* cubic Pd3ScS4 [Pm-3n]: r2SCAN hull distance 113 meV per atom, E_coh per atom 4.39 eV/atom, electronic density of states at the Fermi level N(EF) 0.49 per eV per atom, Sommerfeld constant without mass enhancement 9.12 mJ/(mol K²), calculated density 5.71 g/cm³
* cubic TiCu4In [F-43m]: r2SCAN hull distance 20 meV per atom, E_coh per atom 3.86 eV/atom, electronic density of states at the Fermi level N(EF) 0.54 per eV per atom, Sommerfeld constant without mass enhancement 7.68 mJ/(mol K²), calculated density 8.34 g/cm³
* hexagonal Sc3FeAl3Sn2 [P-62m]: r2SCAN hull distance 48 meV per atom, E_coh per atom 4.30 eV/atom, electronic density of states at the Fermi level N(EF) 0.11 per eV per atom, Sommerfeld constant without mass enhancement 2.43 mJ/(mol K²), calculated density 4.88 g/cm³, DFT+SOC formation energy -0.516 eV/atom
* tetragonal Dy2Ti3Si4 [P4_12_12]: r2SCAN hull distance 0.0 meV per atom, electronic density of states at the Fermi level N(EF) 0.61 per eV per atom, Sommerfeld constant without mass enhancement 12.96 mJ/(mol K²), calculated density 6.01 g/cm³, net magnetic moment excluding 4f moments 1.38 μB per formula unit
* tetragonal V4N3 [I4/mmm]: r2SCAN hull distance 93 meV per atom, E_coh per atom 5.87 eV/atom, electronic density of states at the Fermi level N(EF) 0.55 per eV per atom, Sommerfeld constant without mass enhancement 9.03 mJ/(mol K²), calculated density 6.16 g/cm³
* CoPt14Zn [Amm2]: r2SCAN hull distance 57 meV per atom, E_coh per atom 5.45 eV/atom, electronic density of states at the Fermi level N(EF) 1.27 per eV per atom, Sommerfeld constant without mass enhancement 47.8 mJ/(mol K²), calculated density 19.73 g/cm³, DFT+SOC formation energy -0.083 eV/atom
* monoclinic Ag2Au8In [C2/m]: r2SCAN hull distance 32 meV per atom, E_coh per atom 3.29 eV/atom, electronic density of states at the Fermi level N(EF) 0.27 per eV per atom, Sommerfeld constant without mass enhancement 6.9 mJ/(mol K²), calculated density 15.38 g/cm³, DFT+SOC formation energy -0.062 eV/atom
* cubic Fe2Pt [Fd-3m]: r2SCAN hull distance 90 meV per atom, E_coh per atom 5.17 eV/atom, electronic density of states at the Fermi level N(EF) 0.47 per eV per atom, Sommerfeld constant without mass enhancement 3.30 mJ/(mol K²), calculated density 13.1 g/cm³, DFT+SOC formation energy -0.151 eV/atom
* tetragonal Hf2Ni2Al [P4/mbm]: r2SCAN hull distance 17 meV per atom, E_coh per atom 5.71 eV/atom, electronic density of states at the Fermi level N(EF) 0.58 per eV per atom, Sommerfeld constant without mass enhancement 6.80 mJ/(mol K²), calculated density 10.54 g/cm³, DFT+SOC formation energy -0.592 eV/atom
* monoclinic LiEuGdS3 [C2/m]: r2SCAN hull distance 0.0 meV per atom, E_coh per atom 4.97 eV/atom, electronic density of states at the Fermi level N(EF) 0.22 per eV per atom, Sommerfeld constant without mass enhancement 3.18 mJ/(mol K²), calculated density 5.14 g/cm³
* rhombohedral K3Pu3VS8 [R-3m]: r2SCAN+rVV10 hull distance 43 meV per atom, E_coh per atom 4.66 eV/atom, electronic density of states at the Fermi level N(EF) 0.49 per eV per atom, Sommerfeld constant without mass enhancement 17.4 mJ/(mol K²), calculated density 4.80 g/cm³, DFT+SOC formation energy -1.759 eV/atom
* BaAu3Bi [C2/m]: r2SCAN+rVV10 hull distance 74 meV per atom, E_coh per atom 3.73 eV/atom, electronic density of states at the Fermi level N(EF) 0.30 per eV per atom, Sommerfeld constant without mass enhancement 3.60 mJ/(mol K²), calculated density 12.01 g/cm³, DFT+SOC formation energy -0.463 eV/atom
* tetragonal Sc4Pd5Pt4 [I4/m]: r2SCAN hull distance 82 meV per atom, E_coh per atom 5.53 eV/atom, electronic density of states at the Fermi level N(EF) 0.41 per eV per atom, Sommerfeld constant without mass enhancement 12.6 mJ/(mol K²), calculated density 11.72 g/cm³, DFT+SOC formation energy -0.945 eV/atom
* orthorhombic Ag3AuZn3 [Cmmm]: r2SCAN hull distance 72 meV per atom, E_coh per atom 2.38 eV/atom, electronic density of states at the Fermi level N(EF) 0.26 per eV per atom, Sommerfeld constant without mass enhancement 4.34 mJ/(mol K²), calculated density 10.12 g/cm³, DFT+SOC formation energy -0.040 eV/atom
* orthorhombic K2SnBi [Pbcm]: r2SCAN+rVV10 hull distance 0.0 meV per atom, E_coh per atom 2.42 eV/atom, electronic density of states at the Fermi level N(EF) 0.17 per eV per atom, Sommerfeld constant without mass enhancement 1.64 mJ/(mol K²), calculated density 4.63 g/cm³, DFT+SOC formation energy -0.455 eV/atom
* hexagonal ZrAu2Zn3 [P6/mmm]: r2SCAN hull distance 35 meV per atom, E_coh per atom 3.16 eV/atom, electronic density of states at the Fermi level N(EF) 0.33 per eV per atom, Sommerfeld constant without mass enhancement 4.62 mJ/(mol K²), calculated density 11.2 g/cm³, DFT+SOC formation energy -0.359 eV/atom
* rhombohedral MgTi3Rh4 [R-3m]: r2SCAN hull distance 22 meV per atom, E_coh per atom 5.49 eV/atom, electronic density of states at the Fermi level N(EF) 1.14 per eV per atom, Sommerfeld constant without mass enhancement 21.44 mJ/(mol K²), calculated density 8.17 g/cm³
* tetragonal Y8Ge5Sb [I-4]: r2SCAN hull distance 19 meV per atom, E_coh per atom 4.95 eV/atom, electronic density of states at the Fermi level N(EF) 0.57 per eV per atom, Sommerfeld constant without mass enhancement 18.9 mJ/(mol K²), calculated density 5.61 g/cm³, DFT+SOC formation energy -1.034 eV/atom
* tetragonal SrAg6Sb2 [P4/mmm]: r2SCAN hull distance 57 meV per atom, E_coh per atom 2.91 eV/atom, electronic density of states at the Fermi level N(EF) 0.30 per eV per atom, Sommerfeld constant without mass enhancement 6.39 mJ/(mol K²), calculated density 7.99 g/cm³, DFT+SOC formation energy -0.236 eV/atom
* TiFeSi [Amm2]: r2SCAN hull distance 0.0 meV per atom, E_coh per atom 5.32 eV/atom, electronic density of states at the Fermi level N(EF) 0.45 per eV per atom, Sommerfeld constant without mass enhancement 3.18 mJ/(mol K²), calculated density 5.53 g/cm³ [observed: TiFeSi (ordered Fe2P-type superstructure, orthorhombic, Ima2): density = 5.51 g/cm³ (X-ray density)]
* tetragonal Zr2CuAl8 [P4/mmm]: r2SCAN hull distance 60 meV per atom, E_coh per atom 4.38 eV/atom, electronic density of states at the Fermi level N(EF) 0.37 per eV per atom, Sommerfeld constant without mass enhancement 9.7 mJ/(mol K²), calculated density 4.16 g/cm³
* cubic CuZr4Te8 [F-43m]: r2SCAN+rVV10 hull distance 39 meV per atom, E_coh per atom 4.64 eV/atom, electronic density of states at the Fermi level N(EF) 0.35 per eV per atom, Sommerfeld constant without mass enhancement 10.7 mJ/(mol K²), calculated density 6.21 g/cm³, DFT+SOC formation energy -0.930 eV/atom
* orthorhombic ScPdSi2 [Cmcm]: r2SCAN hull distance 69 meV per atom, E_coh per atom 5.09 eV/atom, electronic density of states at the Fermi level N(EF) 0.31 per eV per atom, Sommerfeld constant without mass enhancement 2.96 mJ/(mol K²), calculated density 5.25 g/cm³
* monoclinic Rh2SnTe [P2_1/c]: r2SCAN hull distance 27 meV per atom, E_coh per atom 4.54 eV/atom, electronic density of states at the Fermi level N(EF) 0.42 per eV per atom, Sommerfeld constant without mass enhancement 3.96 mJ/(mol K²), calculated density 9.95 g/cm³, DFT+SOC formation energy -0.428 eV/atom
* tetragonal Zr2TaIn [P4/mmm]: r2SCAN hull distance 94 meV per atom, E_coh per atom 5.60 eV/atom, electronic density of states at the Fermi level N(EF) 0.89 per eV per atom, Sommerfeld constant without mass enhancement 8.40 mJ/(mol K²), calculated density 9.31 g/cm³, DFT+SOC formation energy -0.173 eV/atom
* cubic Mo3Cr [Fm-3m]: r2SCAN hull distance 116 meV per atom, E_coh per atom 4.98 eV/atom, electronic density of states at the Fermi level N(EF) 0.48 per eV per atom, Sommerfeld constant without mass enhancement 4.56 mJ/(mol K²), calculated density 9.56 g/cm³
* tetragonal Sc2HfZrO [P4/mmm]: r2SCAN hull distance 102 meV per atom, E_coh per atom 5.78 eV/atom, electronic density of states at the Fermi level N(EF) 0.82 per eV per atom, Sommerfeld constant without mass enhancement 9.70 mJ/(mol K²), calculated density 6.81 g/cm³, DFT+SOC formation energy -1.197 eV/atom
* hexagonal Ni3Pd3Ge2Si [P-62m]: r2SCAN hull distance 22 meV per atom, E_coh per atom 4.78 eV/atom, electronic density of states at the Fermi level N(EF) 0.26 per eV per atom, Sommerfeld constant without mass enhancement 5.49 mJ/(mol K²), calculated density 9.45 g/cm³
* Fe2Pd2Pt5 [C2/m]: r2SCAN hull distance 59 meV per atom, E_coh per atom 5.30 eV/atom, electronic density of states at the Fermi level N(EF) 0.65 per eV per atom, Sommerfeld constant without mass enhancement 13.77 mJ/(mol K²), calculated density 16.32 g/cm³, DFT+SOC formation energy -0.181 eV/atom
* hexagonal Hf6CoGe2 [P-62m]: r2SCAN hull distance 51 meV per atom, E_coh per atom 6.15 eV/atom, electronic density of states at the Fermi level N(EF) 0.87 per eV per atom, Sommerfeld constant without mass enhancement 18.54 mJ/(mol K²), calculated density 12.5 g/cm³, DFT+SOC formation energy -0.524 eV/atom
* BaSrRhO3 [C2/m]: r2SCAN hull distance 29 meV per atom, E_coh per atom 5.21 eV/atom, electronic density of states at the Fermi level N(EF) 0.16 per eV per atom, Sommerfeld constant without mass enhancement 2.22 mJ/(mol K²), calculated density 6.44 g/cm³
* monoclinic Nb3S4 [C2/m]: r2SCAN hull distance 52 meV per atom, E_coh per atom 5.70 eV/atom, electronic density of states at the Fermi level N(EF) 0.16 per eV per atom, Sommerfeld constant without mass enhancement 2.73 mJ/(mol K²), calculated density 5.36 g/cm³ [observed: Nb3S4 (P63/m): Sommerfeld coefficient = 13.58 mJ/(mol K²)]